Simulation summary

Crystal  Space group  System  Theory  Result
fluorite-type PtSn2  -  (1 1 0) slab, 11.4 Å film  DFT-LDA  calculated band gap 0.00 eV
K2Sc(CO3)(PO4)  #11  -  r²SCAN shifted to the HSE06 gap  absorption threshold for vertical transitions at α = 1 μm⁻¹ 6.58 eV; calculated optical absorption onset relative to Eg 0.05 eV; absorption threshold for vertical transitions at α = 10 μm⁻¹ 7.14 eV; coefficient of direct absorption for 589 nm light 0.00 per μm; ideal solar conversion efficiency of a 0.5 micron thick PV cell without phonon-assisted absorption 0.0 %
C15H19IN2O4S2  #1  -  r²SCAN+rVV10  E above hull 216 meV atom⁻¹; E_coh 4.61 eV per atom; density 1.81 g/cm3; formation enthalpy with spin-orbit coupling -0.225 eV per atom
Y2HfP3  I4/mmm  -  r2SCAN meta-GGA  Fermi-level DOS projected onto Y 4d orbitals (per eV per Y atom) 0.27; Fermi-level DOS projected onto Hf 5d orbitals (per eV per Hf atom) 0.52; Fermi-level DOS projected onto P 3p orbitals (per eV per P atom) 0.089
B1 cesium hydride  -  hole transport  HSE06 with spin–orbit coupling  maximum PF/τ at room temperature 14 ×10¹⁰ W/(m K² s); maximum PF/τ at 600 K 37 ×10¹⁰ W/(m K² s); maximum PF/τ at 900 K 64 ×10¹⁰ W/(m K² s)
Am2O(PO4)2  #64  -  r2SCAN meta-GGA  absolute local spin moment on Am including SOC 4.20 Bohr magnetons
BiGaO3  #6  -  r2SCAN meta-GGA  average volume per atom 13.0 Å^3/atom
SrLaAgSe3  #62  -  r²SCAN+rVV10 shifted to the HSE06 gap  calculated optical absorption onset relative to Eg 0.38 eV; absorption threshold for vertical transitions at α = 10 μm⁻¹ 3.34 eV; coefficient of direct absorption for 589 nm light 0.00 per μm; ideal solar conversion efficiency of a 0.5 micron thick PV cell without phonon-assisted absorption 8.0 %